Computed values

CrOBr in Pmmn
functional: r2SCAN+rVV10
barrier to sliding: 4.14 meV/Å²
barrier to sliding, at the harder gap if there are two: 4.14 meV/Å²

β-cristobalite silica in I-42d, No. 122
functional: G0W0+BSE
binding energy of the lowest direct exciton: 1.380 eV
refractive index at 589 nm with excitons: 1.501
experiment: SiO2 (quartz, P3121): refractive index = 1.544 (optical frequencies); SiO2 (α-quartz, P3121): exciton binding energy = 0.6 eV (single crystal, approximate, absorption edge minus first exciton peak)

Be2SiO4 in R-3
functional: DFT-r2SCAN
static permittivity: 5.9
experiment: static permittivity = 6.22

platinum monogermanide (PtGe) in R-3m, No. 166
functional: DFT-PBEsol
phonon-limited resistivity at 300 K: 8.6 μΩ cm

AgPdF4 in C2/m, No. 12
functional: DFT-HSE06
electronic permittivity: 4.33
refractive index: 2.08
birefringence: 0.459
reflectance below the gap: 0.123
electronic polarisability: 11.1 Å³ per formula unit

RhPdCuAl in F-43m, No. 216, (111) in-plane biaxial strain of +2%
functional: PET-OMAD-S (machine-learned potential)
lowest optical phonon at the zone centre (negative if imaginary): 155.4 cm⁻¹

Sc2PtSi in Amm2, No. 38
functional: DFT-r2SCAN
mean Bader charge (Sc): 1.62 e
mean Bader charge (Pt): -2.02 e
mean Bader charge (Si): -1.21 e

Sr3CaSe4 in Cmmm, at 300 K
functional: r2SCAN+rVV10
lattice thermal conductivity (a): 9.1 W/(m K)
lattice thermal conductivity (b): 8.2 W/(m K)
lattice thermal conductivity (c): 10 W/(m K)

Ba7SrBi4Rh3IrO20 in P1
functional: r2SCAN+rVV10
energy of formation: -2.00 eV/atom

PdAg6Au5 in C2/m, No. 12
functional: DFT-r2SCAN
mean Bader basin volume (Pd): 16.4 Å³
mean Bader basin volume (Ag): 16.1 Å³
mean Bader basin volume (Au): 18.6 Å³

TiPd14Sn in P4/mmm, No. 123
functional: DFT-r2SCAN
states at the Fermi level per eV per atom of its element (Ti 3d): 0.55
states at the Fermi level per eV per atom of its element (Pd 4d): 0.81
states at the Fermi level per eV per atom of its element (Sn 5s): 0.11
states at the Fermi level per eV per atom of its element (Sn 5p): 0.37

AlN in R3m, holes
functional: r2SCAN + spin-orbit coupling
highest power factor over relaxation time (600 K): 37 ×10¹⁰ W/(m K² s)

LaCrRuP2 in I-4m2, No. 119
functional: DFT-r2SCAN
largest spin moment within a sphere: 2.54 μB

CrPt6Ga in P4/mmm
functional: DFT-r2SCAN
volume: 14.9 Å³/atom

La3Cu3Sb4 in I-43d, elements: metals
functional: r2SCAN+rVV10
remark: another defect is cheaper
energy of the cheapest swap of two unlike atoms: 5.40 eV

Na5BiO5 in C2/m
functional: DFT-r2SCAN
electron mass (normal to the ab plane): 0.38 m_e
electron mass (along b): 0.45 m_e
electron mass (along a): 0.50 m_e